First-principles data

With r2SCAN meta-GGA, we obtain for La3NiCu3 (space group Imm2) a σ_abs/V for a small spherical nanoparticle in water at λ = 400–700 nm of 22 μm²/μm³ and a σ_abs/V for a small spherical nanoparticle in water at λ = 700–1350 nm of 5.0 μm²/μm³.

Calculations on NpCs2Br5Cl (space group I4mm) with r2SCAN+rVV10 yield an energy above hull (E_hull) of 3 meV/atom, an E_coh per atom of 3.70 eV atom⁻¹, a calculated density of 4.80 g/cm3 and a ΔE_f with SOC of -2.010 eV atom⁻¹.